When AgSc2In [P4/mmm] is calculated with GGA-PBEsol, the K0 is 83 GPa.

We ran r²SCAN on La2In2Ge [Cmcm] and found that its d(log moment)/d(log volume) is -1.33 and its bulk modulus is 61.0 GPa.